First-principles data

r2SCAN+rVV10 predicts that C2/c PrNbO4(110) on Fm-3m CdO(100) has a work of separation of 0.97 J/m², a shortest distance across of 2.27 Å and an interface dipole of -0.41 eV.
r2SCAN+rVV10 predicts that Ta₂GaC(0001) on top of CdTe(110) (remark: this method failed a lab check: work of separation) has a work of separation of 2.09 J/m².
r2SCAN+rVV10 predicts that KBr(100) on top of Hg₃S₂Cl₂(100) has a work of separation of 0.363 J/m², a shortest distance across of 2.69 Å and an interface dipole of -2.11 eV.
r2SCAN+rVV10 gives RhTe(10-11) on top of Bi₂Se₃O₁₀(11-1) (remark: this method failed a lab check: work of separation) a work of separation of 0.21 J/m².
r2SCAN+rVV10 gives AlInN₂(110) [wurtzite (10-10)] on top of Ba₂HfS₄(110) a work of separation of 0.951 J/m², a shortest distance across of 1.76 Å and an interface dipole of -0.205 eV.
r2SCAN+rVV10 predicts that PdHg(110) on top of Ru(10-10) has a work of separation of 3.00 J/m², a shortest distance across of 2.50 Å and a contact potential of -0.38 eV.
r2SCAN+rVV10 gives TiN(100) on top of Pt(100) a work of separation of 3.08 J/m², a shortest distance across of 2.35 Å and a contact potential of -3.05 eV.
r2SCAN+rVV10 gives a Pt(001) coating on HfO₂(210) (polar orthorhombic hafnia structure) (remark: this method failed a lab check: a work of adhesion's change between two substrates) a work of separation of 1.60 J/m², a work of adhesion (at most twice the metal's surface energy) of 1.60 J/m² and a contact angle of 111 degrees.